r2SCAN gives CuAg3Zn4 (P4/mmm) a computed band gap of 0.00 eV.

r²SCAN+rVV10 predicts that Pt₁₀PbGe (Pmmm) has a computed band gap of 0.00 eV.

HSE06 gives CdSiN2 (I-42d) (-2.4% biaxial strain in the (001) plane) a computed band gap of 3.10 eV.

r²SCAN0 gives CuAuZnGeS₄ (I4̄) a computed band gap of 2.58 eV.

HSE06 predicts that Rb₂(HTe)(SeH) (Pm) has a computed band gap of 3.49 eV.

PBEsol gives Hf₇P₃ (P6₃mc) a computed band gap of 0.00 eV.

HSE06 gives RbKTeF6 (P3) a computed band gap of 6.26 eV.

HSE06 predicts that Ca2OSe (P4/nmm) has a computed band gap of 3.52 eV.

HISS predicts that Ba₄SnSiSe₈ (Pm) has a computed band gap of 2.89 eV.

HSE06 gives NaScNb(PO₄)₃ (R3c) a computed band gap of 4.18 eV.

HSE06 predicts that Li₃Lu₃ZnAg₂ (P6̄) has a computed band gap of 0.00 eV.

HSE06 predicts that FrSr(BH₄)₃ (P2₁2₁2) has a computed band gap of 7.03 eV.